Calculated properties

Within r2SCAN, AgPtTeO₆ (C2/c, #15) (at 300 K) is found to have a third-order force as a percentage of the second-order force for classical thermal displacements of 14, a % of heat-carrying phonon scattering from 4ph processes of 8 and a percentage of lattice thermal conductivity from wave-like tunnelling of 2.

C₂₂H₁₈CuEr₂N₂O₁₈ (P-1, #2) was studied in r²SCAN+rVV10, where its average Bader volume per N atom equals 12.4 Å3, its average Bader volume per H atom equals 5.1 Å3, its average Bader volume per Er atom equals 12.2 Å3, its average Bader volume per Cu atom equals 10.1 Å3, its average Bader volume per C atom equals 7.8 Å3 and its average Bader volume per O atom equals 15.9 Å3.

Within r²SCAN+U, ZnScCrO4 (Imma) (at 300 K) is found to have a median mean free path of heat-carrying phonons of 170 nm, a median group speed of heat-conducting phonon modes of 3.8 km s⁻¹ and a median lifetime of heat-carrying phonons of 41 ps.

Within r²SCAN+rVV10, amorphous In₂O₃-ZnO (molar ratio 43.9:56.1) (remark: a learned potential made the glass) is found to have a harmonic phonon specific heat at 500 K of 0.453 kJ/(kg K) and a harmonic phonon specific heat at 600 K of 0.465 kJ/(kg K).

C₈H₈Cl₂CoN₂S₂ (C2/c, #15) was studied in r²SCAN+rVV10, where its ΔE_hull equals 228 meV/atom, its atomisation energy per atom equals 4.72 eV/atom and its density ρ equals 1.92 g/cc.

Within HSE06, the Zn₂SeS (10-10) surface (P3m1, #156) (ZnS termination above ZnSe, from the bulk band edges) is found to have a conduction band minimum below the vacuum level of 3.58 eV.

Within BLYP, RuCo2Ni (Cm) (+0.75% shear strain between [100] and [010]) is found to have a density of states within about 0.2 eV of the Fermi energy of 1.444 states/eV per atom, a mean carrier speed at the Fermi energy of 2.497 10⁵ m/s, a spin polarization near the Fermi level of -7.21 % and a maximum spin magnetic moment on a single atom of 1.274 Bohr magnetons.

Within PBEsol, Pt6AlGa (Fm-3m) (1 + 1 superlattice) is found to have a theoretical electronic band gap of 0.00 eV.

the monoclinic GeP (20-1) surface (C2/m, #12) was studied in r2SCAN, where its surface energy per unit area equals 0.04 J m⁻².

Within r2SCAN, HfMoMn (Imma) is found to have a volume of 16.5 Å^3/atom.

brannerite PuTi₂O₆ was studied in r²SCAN+U, where its Pu-site μ_spin magnitude (incl. SOC) equals 3.44 Bohr magnetons and its total spin moment M_spin with spin–orbit coupling (SOC) equals 3.86 μB per formula unit.

Within r²SCAN+U and HSE06, Ca₂V₃O₈ (C2/m, #12) is found to have a highest polar LO phonon frequency of 849 cm-1.

Within r²SCAN+rVV10, FrPrTe₂ (R-3m, #166) is found to have an in-plane (ab) electron effective mass of 0.42 mₑ and a me*[001] of 0.62 mₑ.

YAg5Cl8 (I-4) was studied in HSE06, where its theoretical electronic band gap equals 3.31 eV.

S at the O position (S_{O}) in Cd₂P₆O₁₇ (P2₁/c, #14) (site 4e at 0.45 0.64 0.58, in the growth that favours it most) was studied in r²SCAN with HSE06 band edges (remark: By its imaginary polar vibration the perfect crystal would distort at 0 K, and these numbers are for the undistorted form), where its formation energy (EF = Eg/2) equals 0.21 eV.

Within r2SCAN, CsRbPb₂F₆ (Amm2, #38) is found to have a me*[001] of 0.47 mₑ, a b-axis electron effective mass of 0.67 mₑ and an electron effective mass along the a axis of 1.2 mₑ.

SrMo₂(PO₄)₃ (P-1, #2) was studied in r²SCAN+U, where its modulus of rigidity equals 45 GPa and its Young's modulus equals 107 GPa.

C12H11Cl2MnN5O (Cc) was studied in r²SCAN+rVV10, where its electron occupation of the 2p subshell per nitrogen atom equals 3.3, its centre of gravity of the occupied N 2p states with respect to the top of the valence band equals -5.33 eV, its electron occupation of the 1s subshell per hydrogen atom equals 0.6, its centre of gravity of the occupied H 1s states with respect to the top of the valence band equals -6.55 eV, its electron occupation of the 3p subshell per chlorine atom equals 5.7 and its centre of gravity of the occupied Cl 3p states with respect to the top of the valence band equals -2.43 eV.

NaSr₂Fe₂N₃ (C2/c, #15) (-4.5% uniaxial strain along [100]) was studied in PBEsol, where its volume equals 15.3 Å^3/atom.

Tb2SiO4Se (Pbcm) was studied in r2SCAN, where its rms displacement of O along the a axis at 298 K equals 0.073 Å, its root-mean-square displacement of oxygen atoms along b at 298 K equals 0.075 Å, its O c-axis RMS displacement at 298 K equals 0.076 Å, its rms displacement of Se along the a axis at 298 K equals 0.084 Å, its root-mean-square displacement of selenium atoms along b at 298 K equals 0.093 Å and its Se c-axis RMS displacement at 298 K equals 0.082 Å.

V₃Mn₄Fe (P4/mmm, #123) was studied in r2SCAN, where its intraband plasma frequency equals 3.40 eV, its rms electron group velocity at EF equals 2.93 ×10⁵ m/s, its λ × ρ0 equals 14.1 ×10⁻¹⁶ Ω m², its minimum plasma energy ħω_p equals 2.77 eV, its largest intraband plasma frequency equals 3.68 eV and its ρ0λ along the best axis equals 11.4 ×10⁻¹⁶ Ω m².

Within r²SCAN+U+rVV10, CuMn₅Cl₁₂ (C2/m, #12) is found to have a net magnetization of 1.33 μ_B/atom.

Within r2SCAN, LiMnO4 (Cmcm) is found to have a ΔE_hull of 146 meV/atom, an atomisation energy per atom of 4.20 eV/atom and a density ρ of 2.93 g/cc.

Within r2SCAN, LiEuGe₂ (Pnma, #62) is found to have an interband contribution to ε2 at 3 eV of 13 and an interband contribution to ε2 at 5 eV of 8.9.

BaSr₂BPO₃ (P6₃mc, #186) was studied in GW (G0W0 from HSE06), where its theoretical electronic band gap equals 3.79 eV.

Within r2SCAN, the (001) surface of orthorhombic MnCoSi (Pnma) (ending in Mn over Si) is found to have an out-of-plane displacement of outer manganese atoms (positive away from the slab centre) of -0.16 Å.

Within r²SCAN+rVV10, SiCH₂Cl₃ (P2₁/c, #14) is found to have an EFG Vzz (Si) of -5.59 ×10²¹ V/m², an asymmetry parameter η of the Si EFG tensor of 0.02, an EFG Vzz (C) of 1.07 ×10²¹ V/m² and an asymmetry parameter η of the C EFG tensor of 0.40.

Within LAK, KNi2Sb2P2 (Immm) (+4.5% shear strain between [010] and [001]) is found to have a density of states within about 0.2 eV of the Fermi energy of 0.390 states/eV per atom.

Within r²SCAN with spin–orbit coupling, Ca2SnTe3 (P-3m1) is found to have a spin-orbit-induced spin splitting in the valence band of 0.00 meV, a valence-band linear Rashba/Dresselhaus spin-splitting coefficient of 0.00 eV Å, a CB spin splitting of 0.00 meV and a linear spin-splitting coefficient of the conduction band of 0.00 eV Å.

ZnSnCl₆ (R-3, #148) was studied in HSE06, where its theoretical electronic band gap equals 3.14 eV.

Within WC, zinc-blende CdS is found to have a theoretical direct gap Eg,dir of 0.977 eV. Experimentally, it has a band gap of 2.53 eV (zincblende, 300 K, direct).

Within r2SCAN, YScO₂(O₂) (P-1, #2) is found to have a density ρ of 4.67 g/cc, an E_hull (compound itself excluded from the hull) of 76 meV/atom and an atomisation energy per atom of 6.40 eV/atom.